DFT results

DFT-r2SCAN predicts that InN (Pbca) has a unit-cell volume of 261.1 Å³, a number of atoms in the cell of 16 and a volume per atom of 16.32 Å³.
r²SCAN+U gives LiCoBO3 (P-1) a volume of the unit cell of 116.6 Å³, a number of formula units Z of 2 and a volume per atom of 9.720 Å³.
LAK predicts that antiperovskite Sc3InB (Pm-3m) has a unit cell volume (Z = 1) of 106.0 Å³ and a volume per atom of 21.21 Å³.
DFT-PBEsol gives MgCd4SSe4 (R3m) a conventional cell volume (hexagonal axes) of 813.3 Å³ and a number of formula units Z of 3.
DFT-r2SCAN predicts that Y<sub>6</sub>As<sub>2</sub>P<sub>3</sub>Te (C2/m) has a unit cell volume of 587.6 Å³, a number of atoms in the cell of 24 and a volume per atom of 24.48 Å³.
DFT-PBE gives cubic BaVO<sub>3</sub> a unit cell volume (5 atoms) of 62.42 Å³.
PET-MAD-S 1.6 (machine-learned potential) gives NbAs (I41md) a conventional cell volume (Z = 4) of 140.5 Å³.
DFT-r2SCAN predicts that Ca<sub>2</sub>CdP<sub>2</sub> (Cmc2<sub>1</sub>) has a volume of the conventional unit cell (Z = 4) of 475.0 Å³.